HfZr2TaS8 [#12]; rev-vdW-DF2; density of states within about 0.4 eV of the Fermi level 0.296 states/eV per atom
Ta3Nb3Cd3Ag [Amm2]; r²SCAN; density of states within about 0.4 eV of the Fermi level 0.575 states/eV per atom; highest zone-centre vibration of the computed cell 209.1 cm⁻¹; energy of mixing from Ta6Cd3Ag and Nb6Cd3Ag in the Amm2 structure -1.867 meV/atom
Hf6C2B [#163]; GGA-PBEsol; density of states within about 0.4 eV of the Fermi level 0.735 states/eV per atom; energy relative to the P-31m order with 67% unlike pairs 1.567 meV/atom
AlB2-type VB2 [P6/mmm]; LDA; density of states within about 0.4 eV of the Fermi level 0.408 states/eV per atom
YbCdGe [#157], neutral ytterbium-on-cadmium antisite defect (Yb_Cd), 27-atom simulation cell; OFR2 (remark: doubtful); density of states within about 0.4 eV of the Fermi level 0.115 states/eV per atom
Sn3S2SeTe3 [#146]; rev-vdW-DF2; density of states within about 0.4 eV of the Fermi level 0.451 states/eV per atom
ZrPdGa [#194]; vdW-DF-cx; density of states within about 0.4 eV of the Fermi level 0.542 states/eV per atom
ordered Hf0.5Zr0.5NiGe2 [#99]; r²SCAN+rVV10; density of states within about 0.4 eV of the Fermi level 0.595 states/eV per atom
Ta2CuAl5 [#123]; GAM; density of states within about 0.4 eV of the Fermi level 0.492 states/eV per atom
Co7AgCuSn3 [#44]; HISS; density of states within about 0.4 eV of the Fermi level 0.235 states/eV per atom; spin polarisation near the Fermi level -23.03 %; largest spin moment on one atom 2.066 μB
Sr2PtAl [#160], neutral missing aluminum atom (v_Al), 28-atom simulation cell; r²SCAN; density of states within about 0.4 eV of the Fermi level 0.708 states/eV per atom
ScZn2Ge [#123]; WC; density of states within about 0.4 eV of the Fermi level 0.315 states/eV per atom
Au4In2Sb [#11]; r²SCAN+D3(BJ)-ATM; density of states within about 0.4 eV of the Fermi level 0.387 states/eV per atom
IrWO5 [#38], nitrogen incorporated on the oxygen sublattice (N_O) (next to 2 W), dopant: N, 5%; r²SCAN+D3(BJ); density of states within about 0.4 eV of the Fermi level 0.241 states/eV per atom
Pt5SiBi [#123]; r²SCAN+SOC (remark: doubtful: the average over energy may be far from the value at the Fermi level itself, and can even change the other way); density of states within about 0.4 eV of the Fermi level 0.437 states/eV per atom
LiBa3Nb2O9 [P-3m1], neutral Li-on-Nb antisite, 30-atom cell; GGA-PBEsol; density of states within about 0.4 eV of the Fermi level 0.887 states/eV per atom
LaCuO3 [#74]; HSE; density of states within about 0.4 eV of the Fermi level 0.191 states/eV per atom
Ti8NiZn3 [P4/mmm]; r²SCAN; density of states within about 0.4 eV of the Fermi level 0.795 states/eV per atom
Mo8Co5Ir3 [#42]; rMS-RPBEl; density of states within about 0.4 eV of the Fermi level 0.863 states/eV per atom
Ag9Al2Sn [#123], nickel incorporated on the aluminum sublattice (Ni_Al), 1 out of 4; r²SCAN; density of states within about 0.4 eV of the Fermi level 0.346 states/eV per atom
NbCo2 [Immm]; vdW-DF-C09; density of states within about 0.4 eV of the Fermi level 1.386 states/eV per atom; spin polarisation near the Fermi level -32.63 %; largest spin moment on one atom 0.755 μB
CaMnO2 [P4/mmm], spins up-down-up-down; optPBE-vdW; density of states within about 0.4 eV of the Fermi level 0.266 states/eV per atom; largest spin moment on one atom 3.079 μB; energy relative to the parallel start -31.76 meV per Mn atom
HfRh6Sb [#123]; r²SCAN+SOC; density of states within about 0.4 eV of the Fermi level 0.683 states/eV per atom
Hf2Ga3Si [#70]; LDA; density of states within about 0.4 eV of the Fermi level 0.688 states/eV per atom
CaAgCuSi2 [#22]; HISS+SOC; density of states within about 0.4 eV of the Fermi level 0.243 states/eV per atom
GdNiGe [#194]; r²SCAN; density of states within about 0.4 eV of the Fermi level 0.724 states/eV per atom; spin polarisation near the Fermi level -7.51 %; largest spin moment on one atom 6.822 μB
BaLa2Se3 [#164]; r²SCAN+D4; density of states within about 0.4 eV of the Fermi level 0.452 states/eV per atom
Nb3SnS5Se3 [#156]; r²SCAN; density of states within about 0.4 eV of the Fermi level 0.489 states/eV per atom
Mn5Si3-type Y5Si3, gallium incorporated on the silicon sublattice (Ga_Si), 1 out of 12; r²SCAN; density of states within about 0.4 eV of the Fermi level 0.566 states/eV per atom
ScGe [#62]; HSE; density of states within about 0.4 eV of the Fermi level 0.363 states/eV per atom
Zr4In2AlGa [Cmmm], +2% biaxial strain in the (001) plane, other dimensions held; r²SCAN+D3(BJ); density of states within about 0.4 eV of the Fermi level 0.616 states/eV per atom; energy relative to the unstrained cell 12.86 meV/atom; mean in-plane stress, positive in tension 4.803 GPa
Cu4Sn3Bi [#25], lead incorporated on the bismuth sublattice (Pb_Bi), 1 out of 4; r²SCAN; density of states within about 0.4 eV of the Fermi level 0.338 states/eV per atom